{"compound": "S1 Ti2", "space_group": "Pnma", "method": "r2SCAN", "orbital-resolved DOS at EF for Ti 3d (eV⁻¹ per Ti atom)": 0.85, "orbital-resolved DOS at EF for S 3p (eV⁻¹ per S atom)": 0.077}
{"compound": "ordered Ba0.5Sr0.5Au", "space_group": "P4/mmm", "method": "r2SCAN", "orbital-resolved DOS at EF for Ba 5d (eV⁻¹ per Ba atom)": 0.98, "orbital-resolved DOS at EF for Sr 4d (eV⁻¹ per Sr atom)": 0.73, "orbital-resolved DOS at EF for Au 5d (eV⁻¹ per Au atom)": 0.048}
{"compound": "Hf2FeNi", "space_group": "P4/mmm", "method": "r2SCAN", "orbital-resolved DOS at EF for Hf 5d (eV⁻¹ per Hf atom)": 0.61, "orbital-resolved DOS at EF for Fe 3d (eV⁻¹ per Fe atom)": 0.45, "orbital-resolved DOS at EF for Ni 3d (eV⁻¹ per Ni atom)": 0.54}
{"compound": "Al2 In2 Mg7", "space_group": "C2/m", "method": "r2SCAN", "orbital-resolved DOS at EF for In 5s (eV⁻¹ per In atom)": 0.13, "orbital-resolved DOS at EF for In 5p (eV⁻¹ per In atom)": 0.31, "orbital-resolved DOS at EF for Al 3p (eV⁻¹ per Al atom)": 0.44}
{"compound": "ordered Ba0.5Ca0.5LaSe2", "space_group": "P2/m", "method": "r2SCAN+rVV10", "orbital-resolved DOS at EF for Ba 5d (eV⁻¹ per Ba atom)": 0.48, "orbital-resolved DOS at EF for Ca 3d (eV⁻¹ per Ca atom)": 0.25, "orbital-resolved DOS at EF for La 5d (eV⁻¹ per La atom)": 1.03, "orbital-resolved DOS at EF for La 4f (eV⁻¹ per La atom)": 0.16, "orbital-resolved DOS at EF for Se 4p (eV⁻¹ per Se atom)": 0.060}
{"compound": "Co6 Ge6 Zr1", "space_group": "Immm", "method": "r2SCAN", "orbital-resolved DOS at EF for Zr 4d (eV⁻¹ per Zr atom)": 1.15, "orbital-resolved DOS at EF for Co 3d (eV⁻¹ per Co atom)": 0.73, "orbital-resolved DOS at EF for Ge 4s (eV⁻¹ per Ge atom)": 0.043, "orbital-resolved DOS at EF for Ge 4p (eV⁻¹ per Ge atom)": 0.19}
{"compound": "Ga2 Mg1 Pd2", "space_group": "C2/c", "method": "r2SCAN", "orbital-resolved DOS at EF for Pd 4d (eV⁻¹ per Pd atom)": 0.17, "orbital-resolved DOS at EF for Ga 4s (eV⁻¹ per Ga atom)": 0.050, "orbital-resolved DOS at EF for Ga 4p (eV⁻¹ per Ga atom)": 0.30}
{"compound": "NdRh3B2", "space_group": "P6/mmm", "method": "r2SCAN", "orbital-resolved DOS at EF for Nd 5d (eV⁻¹ per Nd atom)": 0.54, "orbital-resolved DOS at EF for Rh 4d (eV⁻¹ per Rh atom)": 0.46, "orbital-resolved DOS at EF for B 2p (eV⁻¹ per B atom)": 0.29}